Computed values

At the DFT (r2SCAN) level, triclinic Ba4Pd5P3 (space group P1, no. 1) shows a ΔEf of -0.92 eV per atom. According to DFT (r2SCAN), rhombohedral K2ScReO6 (space group R-3m, no. 166) has a ΔEf of -2.38 eV per atom. At the DFT (r2SCAN) level, tetragonal NaTmTl4Pb2 (space group I4/mmm, no. 139) shows a ΔEf of -0.18 eV per atom. According to DFT-PBEsol, tetragonal PtAgCu2 (space group I-4m2, no. 119) has a ΔEf of 0.00 eV per atom. At the DFT (r2SCAN) level, tetragonal Li2PbGeO4 (space group I-42m, no. 121) shows a ΔEf of -1.88 eV per atom. At the DFT-PBE level, hexagonal SrNi2In3 (space group P6/mmm, no. 191) shows a ΔEf of -0.20 eV per atom. According to DFT (r2SCAN), hexagonal ordered BSe0.5S0.5 (space group P6_3mc, no. 186) has a ΔEf of -0.32 eV per atom. At the r2SCAN+rVV10 level, CuAu-type MgIn shows a ΔEf of -0.14 eV per atom. According to DFT-PBE, Hf2NbCN2 (space group P3m1) (remark: doubtful: it includes the strain energy of another functional's geometry) has a ΔEf of -1.31 eV per atom. According to DFT (r2SCAN), cubic RbBaPt4 (space group F-43m, no. 216) has a ΔEf of -0.56 eV per atom. At the DFT (r2SCAN) level, orthorhombic TmMn2Ge (space group Cmcm, no. 63) shows a ΔEf of -0.51 eV per atom. According to r2SCAN+D4, monoclinic (C4H8O2)(I2) (space group C2/m, no. 12) has a ΔEf of -0.29 eV per atom. At the optB88-vdW level, trigonal RuRh (space group P-3m1, no. 164) shows a ΔEf of -0.01 eV per atom. At the r2SCAN+rVV10 level, half-Heusler ScNiBi shows a ΔEf of -0.71 eV per atom. At the DFT-PBE level, orthorhombic YSc2In2N5 (space group Immm, no. 71) (remark: doubtful: it includes the strain energy of another functional's geometry) shows a ΔEf of -1.12 eV per atom. According to HSE06+D3, cubic KLi2Bi (space group Fm-3m, no. 225) has a ΔEf of -0.60 eV per atom.